Computed values

formula; space group; theory; remark; result
Cr4C3; C2/m; r2SCAN; -; "crystallographic density Dx 5.90 g/cm3; energy above the convex hull of competing phases 50 meV atom⁻¹; cohesive energy of the solid 5.21 eV per atom; DOS at EF 0.52 per eV per atom"
amorphous Ge36Si5Se59; -; r2SCAN+rVV10; a learned potential made the glass; "dens. 4.378 g/cm3; Young modulus 20.859 GPa; CN_avg 2.783; average bond length 2.416 angstrom; formation energy per atom -0.199 eV per atom"